When AgUBr$_5$ in C2/c is calculated with r²SCAN+rVV10, the conventional cell volume (Z = 4) is 902.2 Å³. We ran DFT-PBE on Th3P4-type Nd$_3$Te$_4$ and found that its conventional cell volume (Z = 4) is 869.1 Å³. We ran r²SCAN+rVV10 on Ba2MgZnSb4 in I-4m2 and found that its conventional cell volume is 493.0 Å³, its number of formula units Z is 2 and its volume per atom is 30.81 Å³. We ran DFT-PBEsol on Nb4Ru4CN3 in Amm2 and found that its conventional cell volume is 283.6 Å³ and its number of atoms in the cell is 24. When Ba$_2$Ag$_5$YSe$_5$S in Cm is calculated with DFT-PBEsol, the conventional cell volume (28 atoms) is 677.0 Å³. We ran DFT (LDA) on Pb$_4$CdTeSe$_4$ in I4/m and found that its conventional cell volume (20 atoms) is 540.7 Å³. When ThRh3B in Pm-3m is calculated with DFT-r2SCAN, the conventional cell volume (Z = 1) is 76.85 Å³. We ran DFT-r2SCAN on NaGdI$_4$ in P2/m and found that its conventional cell volume is 251.8 Å³ and its number of formula units Z is 1.